Computed values

monoclinic Al2N (space group No. 6) by r2SCAN -> theoretical density 3.00 g/cm³, energy relative to competing phases 48 meV per atom, E_coh 5.03 eV/atom, density of states at the Fermi energy 0.12 per eV per atom
rhombohedral Gd2PtAl6Si4 (space group No. 166) by r2SCAN -> theoretical density 5.11 g/cm³, energy relative to competing phases -16 meV per atom, E_coh 4.73 eV/atom, density of states at the Fermi energy 0.23 per eV per atom
tetragonal ordered Hg0.5Zn0.5O (space group No. 122) by r2SCAN -> theoretical density 8.61 g/cm³
amorphous Si0.67La0.33O0.937N0.599 by r2SCAN+rVV10 (remark: a learned potential made the glass) -> mass per unit volume 4.24 g/cm³
monoclinic Mg31PtC48 (space group No. 8) by r2SCAN -> theoretical density 2.91 g/cm³, energy relative to competing phases 171 meV per atom, E_coh 5.16 eV/atom
orthorhombic Sc2WN4 (space group No. 51) by r2SCAN -> theoretical density 6.16 g/cm³, E_coh 6.43 eV/atom
orthorhombic Ru2PdAl3 (space group No. 65) by r2SCAN -> theoretical density 8.020 g/cm³, average nearest-neighbor distance ⟨dNN⟩ 2.563 Å, cell parameter a 4.191 Å, lattice parameter b 12.63 Å, cell parameter along the c axis 3.046 Å, mean bond length between the Pd site and its 14 nearest neighbours 2.776 Å
rhombohedral Sr14Sn3As12 (space group No. 146) by r2SCAN+rVV10 -> theoretical density 4.85 g/cm³, energy relative to competing phases -23 meV per atom, E_coh 3.80 eV/atom
Ag2LiSbTe4 (space group I-42m) by r2SCAN -> theoretical density 5.317 g/cm³, average nearest-neighbor distance ⟨dNN⟩ 2.779 Å, cell parameter a 6.522 Å, cell parameter along the c axis 12.55 Å, mean bond length between the Li site and its 4 nearest neighbours 2.848 Å
trigonal Zr9GeTe15 (space group No. 156) by r2SCAN -> theoretical density 6.06 g/cm³, energy relative to competing phases 76 meV per atom, E_coh 4.55 eV/atom, density of states at the Fermi energy 0.28 per eV per atom
amorphous Co74Hf14Si12 by r2SCAN (remark: a learned potential made the glass) -> density (d) 9.731 g/cm³, mean number of nearest neighbours 12.375, average distance between bonded atoms 2.593 Å, ΔEf -0.129 eV/atom
Sr2ZrTaO6 (space group Fm-3m), -1.5% uniaxial strain along [110] by r2SCAN -> theoretical density 6.632 g/cm³, average nearest-neighbor distance ⟨dNN⟩ 2.175 Å, min. Ta–1NN distance 1.994 Å, maximum distance from Ta to its first-shell neighbors 2.003 Å, average transverse strain 0.497 %